RhBiSe in P213 by MACE-MPA-0 (machine-learned potential) → cell volume (12 atoms) 261.9 Å³, volume per atom 21.83 Å³